Calculated properties

At the DFT (r2SCAN) level, VGa (P4/mmm) shows an energy above hull of 0.0 meV/atom, a cohesive energy of 4.06 eV/atom, a states at Fermi level of 0.50 per eV per atom, an unenhanced Sommerfeld coefficient of 2.38 mJ/(mol K²) and a density of 6.98 g/cm³. At the DFT (r2SCAN) level, Ca8Mg (I4/mmm) shows an energy above hull of 26 meV/atom, a cohesive energy of 2.04 eV/atom, a states at Fermi level of 1.05 per eV per atom, an unenhanced Sommerfeld coefficient of 22.23 mJ/(mol K²) and a density of 1.58 g/cm³. At the DFT (r2SCAN) level, VPd5Al (P4/mmm) shows an energy above hull of 50 meV/atom, a cohesive energy of 4.57 eV/atom, a states at Fermi level of 0.35 per eV per atom, an unenhanced Sommerfeld coefficient of 5.88 mJ/(mol K²) and a density of 9.55 g/cm³. At the DFT (r2SCAN) level, V12Ni (R-3m) shows an energy above hull of 99 meV/atom, a cohesive energy of 4.62 eV/atom, a states at Fermi level of 0.72 per eV per atom, an unenhanced Sommerfeld coefficient of 22.0 mJ/(mol K²) and a density of 6.36 g/cm³. According to r2SCAN+rVV10, Y5Sb4 (P63/mcm) has an energy above hull of 117 meV/atom, a cohesive energy of 4.82 eV/atom, a states at Fermi level of 0.72 per eV per atom, an unenhanced Sommerfeld coefficient of 15.21 mJ/(mol K²), a density of 6.43 g/cm³ and a formation energy with spin-orbit coupling of -1.160 eV/atom. According to DFT (r2SCAN), Sc6RuTe2 (P-62m) has an energy above hull of 0.0 meV/atom, a cohesive energy of 4.68 eV/atom, a states at Fermi level of 0.96 per eV per atom, an unenhanced Sommerfeld coefficient of 20.43 mJ/(mol K²), a density of 5.23 g/cm³ and a formation energy with spin-orbit coupling of -0.787 eV/atom. According to r2SCAN+rVV10, Nb2PtSe6 (C2/m) has an energy above hull of 6 meV/atom, a cohesive energy of 4.80 eV/atom, a states at Fermi level of 0.17 per eV per atom, an unenhanced Sommerfeld coefficient of 3.60 mJ/(mol K²), a density of 7.11 g/cm³ and a formation energy with spin-orbit coupling of -0.808 eV/atom. According to DFT (r2SCAN), InZnLa4 (C2/m) has an energy above hull of 35 meV/atom, a cohesive energy of 3.60 eV/atom, a states at Fermi level of 0.77 per eV per atom, an unenhanced Sommerfeld coefficient of 10.86 mJ/(mol K²) and a density of 6.35 g/cm³. At the DFT (r2SCAN) level, Pt2AuAl (P4/mmm) shows an energy above hull of 101 meV/atom, a cohesive energy of 5.17 eV/atom, a states at Fermi level of 0.13 per eV per atom, an unenhanced Sommerfeld coefficient of 1.20 mJ/(mol K²), a density of 16.69 g/cm³ and a formation energy with spin-orbit coupling of -0.566 eV/atom. At the DFT (r2SCAN) level, AgFe2Zr6 (Immm) shows an energy above hull of 135 meV/atom, a cohesive energy of 5.11 eV/atom, a states at Fermi level of 0.85 per eV per atom, an unenhanced Sommerfeld coefficient of 17.91 mJ/(mol K²) and a density of 7.08 g/cm³. According to DFT (r2SCAN), Pd12Fe3W (P4/mmm) has an energy above hull of 31 meV/atom, a cohesive energy of 4.56 eV/atom, a states at Fermi level of 0.38 per eV per atom, an unenhanced Sommerfeld coefficient of 14.2 mJ/(mol K²), a density of 11.61 g/cm³ and a formation energy with spin-orbit coupling of -0.110 eV/atom. At the r2SCAN+rVV10 level, ReCsCl6 (C2/c) shows an energy above hull of 1 meV/atom, a cohesive energy of 3.40 eV/atom, a states at Fermi level of 0.63 per eV per atom, an unenhanced Sommerfeld coefficient of 11.76 mJ/(mol K²), a density of 4.09 g/cm³ and a formation energy with spin-orbit coupling of -1.317 eV/atom. At the DFT (r2SCAN) level, AlZrFe2 (Pmma) shows an energy above hull of 72 meV/atom, a cohesive energy of 4.90 eV/atom, a states at Fermi level of 0.59 per eV per atom, an unenhanced Sommerfeld coefficient of 5.56 mJ/(mol K²) and a density of 6.18 g/cm³. At the r2SCAN+rVV10 level, FeRhSe2 (P-4m2) shows an energy above hull of 142 meV/atom, a cohesive energy of 4.33 eV/atom, a states at Fermi level of 0.36 per eV per atom, an unenhanced Sommerfeld coefficient of 3.44 mJ/(mol K²) and a density of 6.57 g/cm³. At the DFT (r2SCAN) level, MoTi4N4 (I4/m) shows an energy above hull of 98 meV/atom, a cohesive energy of 6.46 eV/atom, a states at Fermi level of 0.29 per eV per atom, an unenhanced Sommerfeld coefficient of 6.03 mJ/(mol K²) and a density of 6.10 g/cm³. According to DFT (r2SCAN), Sc4NiPd2 (R-3m) has an energy above hull of 69 meV/atom, a cohesive energy of 4.75 eV/atom, a states at Fermi level of 0.70 per eV per atom, an unenhanced Sommerfeld coefficient of 11.62 mJ/(mol K²) and a density of 5.59 g/cm³. At the r2SCAN+rVV10 level, ScCaSb (I4/mmm) shows an energy above hull of 0.0 meV/atom, a cohesive energy of 4.08 eV/atom, a states at Fermi level of 0.49 per eV per atom, an unenhanced Sommerfeld coefficient of 3.42 mJ/(mol K²), a density of 4.19 g/cm³ and a formation energy with spin-orbit coupling of -1.006 eV/atom. At the DFT (r2SCAN) level, Zn4Co3 (I4/mmm) shows an energy above hull of 70 meV/atom, a cohesive energy of 2.86 eV/atom, a states at Fermi level of 0.39 per eV per atom, an unenhanced Sommerfeld coefficient of 6.44 mJ/(mol K²) and a density of 8.38 g/cm³. At the DFT (r2SCAN) level, Pt2NiAl (P4/mmm) shows an energy above hull of 0.0 meV/atom, a cohesive energy of 5.61 eV/atom, a states at Fermi level of 0.42 per eV per atom, an unenhanced Sommerfeld coefficient of 3.96 mJ/(mol K²), a density of 14.59 g/cm³ and a formation energy with spin-orbit coupling of -0.691 eV/atom. According to DFT (r2SCAN), Ti2V4Au3C3 (C2/c) has an energy above hull of 48 meV/atom, a cohesive energy of 5.65 eV/atom, a states at Fermi level of 0.61 per eV per atom, an unenhanced Sommerfeld coefficient of 17.2 mJ/(mol K²), a density of 9.99 g/cm³ and a formation energy with spin-orbit coupling of -0.566 eV/atom. At the DFT (r2SCAN) level, LaNi10Si2 (P4/nmm) shows an energy above hull of 42 meV/atom, a cohesive energy of 4.96 eV/atom, a states at Fermi level of 0.57 per eV per atom, an unenhanced Sommerfeld coefficient of 17.6 mJ/(mol K²) and a density of 8.23 g/cm³. According to DFT (r2SCAN), Zr5Fe4Ag (P4/mmm) has an energy above hull of 111 meV/atom, a cohesive energy of 5.04 eV/atom, a states at Fermi level of 0.54 per eV per atom, an unenhanced Sommerfeld coefficient of 12.7 mJ/(mol K²) and a density of 7.66 g/cm³. According to DFT (r2SCAN), Sn4IrNi3La2 (P-4m2) has an energy above hull of 19 meV/atom, a cohesive energy of 4.79 eV/atom, a states at Fermi level of 0.53 per eV per atom, an unenhanced Sommerfeld coefficient of 12.4 mJ/(mol K²), a density of 8.99 g/cm³ and a formation energy with spin-orbit coupling of -0.590 eV/atom. At the DFT (r2SCAN) level, ZnRhLa3 (Fmmm) shows an energy above hull of 47 meV/atom, a cohesive energy of 4.20 eV/atom, a states at Fermi level of 0.78 per eV per atom, an unenhanced Sommerfeld coefficient of 9.15 mJ/(mol K²) and a density of 7.29 g/cm³.